MgTe (magnesium telluride) (space group F4̄3m) was studied in r2SCAN meta-GGA, where its Fröhlich binding energy for holes equals 44 meV and its electron Fröhlich polaron binding energy equals 19 meV. Within r2SCAN meta-GGA, Y6WO12 (space group R-3) is found to have a Fröhlich binding energy for holes of 364 meV and an electron Fröhlich polaron binding energy of 576 meV. MgB9N (space group R-3m) was studied in r2SCAN meta-GGA, where its Fröhlich binding energy for holes equals 62 meV and its electron Fröhlich polaron binding energy equals 35 meV. SnS2 (space group Fd-3m) was studied in r2SCAN meta-GGA, where its Fröhlich binding energy for holes equals 57 meV and its electron Fröhlich polaron binding energy equals 35 meV. Within r2SCAN meta-GGA, Ag₂Al₂Te₃Se (space group C2) is found to have a Fröhlich binding energy for holes of 13 meV and an electron Fröhlich polaron binding energy of 8 meV.